Simulation summary

| Crystal | Space group | Method | Result |
|---|---|---|---|
| Sc2In2GaN5 | R3m | DFT-PBEsol | conventional cell volume (hexagonal axes) 341.6 Å³; number of formula units Z 3; volume per atom 11.39 Å³ |
| Sr2FeAs2O8 | C2/m | PBE+U | conventional cell volume (Z = 2) 426.4 Å³ |
| antimony selenoiodide (SbSeI) | #62 | DFT (LDA) | conventional cell volume (Z = 4) 353.3 Å³ |
| Al3CrO6 | R3 | r²SCAN+U | conventional cell volume (hexagonal axes, Z = 3) 264.6 Å³ |
| KMgBe3F9 | P63 | r²SCAN0 | conventional cell volume (Z = 2) 367.4 Å³ |
| CaIrCoSi2 | I-4m2 | DFT-r2SCAN | conventional cell volume (Z = 2) 158.1 Å³ |
| ThSbTe | #139 | DFT-r2SCAN | conventional cell volume (12 atoms) 362.2 Å³ |
| VNbCP | #160 | MACE-MPA-0 (machine-learned potential) | conventional cell volume (hexagonal axes) 151.4 Å³; number of formula units Z 3 |
| BPN₂F₂ | #4 | DFT-r2SCAN | conventional cell volume (Z = 2) 135.8 Å³ |
| Ta3NbSe10 | Pm | MACE-MPA-0 (machine-learned potential) | conventional cell volume 395.8 Å³; number of formula units Z 1 |
| MoRu | #187 | DFT-PBE | conventional cell volume (Z = 1) 29.76 Å³ |
| HfZr₂TiN₄ | #47 | DFT-r2SCAN | conventional cell volume 91.17 Å³; number of formula units Z 1 |